## lanthanum palladium aluminum germanide (La₂PdAl₄Ge₂) (I4/mmm)
r2SCAN meta-GGA results
La 5d projected DOS at the Fermi level (states/eV per La atom): 0.85
La 4f projected DOS at the Fermi level (states/eV per La atom): 0.15
Pd 4d projected DOS at the Fermi level (states/eV per Pd atom): 0.12
Al 3p projected DOS at the Fermi level (states/eV per Al atom): 0.17
Ge 4s projected DOS at the Fermi level (states/eV per Ge atom): 0.020
Ge 4p projected DOS at the Fermi level (states/eV per Ge atom): 0.35

## MgIn6Sn2 (P-3m1)
r2SCAN meta-GGA results
In 5s projected DOS at the Fermi level (states/eV per In atom): 0.096
In 5p projected DOS at the Fermi level (states/eV per In atom): 0.23
Sn 5s projected DOS at the Fermi level (states/eV per Sn atom): 0.051
Sn 5p projected DOS at the Fermi level (states/eV per Sn atom): 0.33

## intermetallic MnAu₇ (I4/mmm)
r2SCAN meta-GGA results
Mn 3d projected DOS at the Fermi level (states/eV per Mn atom): 0.22
Au 5d projected DOS at the Fermi level (states/eV per Au atom): 0.077

## intermetallic Sr₈RhCu₂ (C2/m)
r²SCAN+rVV10 results
Sr 4d projected DOS at the Fermi level (states/eV per Sr atom): 0.54
Rh 4d projected DOS at the Fermi level (states/eV per Rh atom): 0.096
Cu 3d projected DOS at the Fermi level (states/eV per Cu atom): 0.036

## Mn₂O₃F (Amm2)
r²SCAN+U results
Mn 3d projected DOS at the Fermi level (states/eV per Mn atom): 0.17
O 2p projected DOS at the Fermi level (states/eV per O atom): 0.061
F 2p projected DOS at the Fermi level (states/eV per F atom): 0.053

## CaAgAu2Ga2 (P-3m1)
r2SCAN meta-GGA results
Ca 3d projected DOS at the Fermi level (states/eV per Ca atom): 0.27
Ag 4d projected DOS at the Fermi level (states/eV per Ag atom): 0.057
Au 5d projected DOS at the Fermi level (states/eV per Au atom): 0.079
Ga 4s projected DOS at the Fermi level (states/eV per Ga atom): 0.062
Ga 4p projected DOS at the Fermi level (states/eV per Ga atom): 0.47

## intermetallic NbVAu (P-1)
r2SCAN meta-GGA results
Nb 4d projected DOS at the Fermi level (states/eV per Nb atom): 0.73
V 3d projected DOS at the Fermi level (states/eV per V atom): 1.05
Au 5d projected DOS at the Fermi level (states/eV per Au atom): 0.12

## Fe5Zn3 (Pmm2)
r2SCAN meta-GGA results
Fe 3d projected DOS at the Fermi level (states/eV per Fe atom): 0.49
Zn 3d projected DOS at the Fermi level (states/eV per Zn atom): 0.011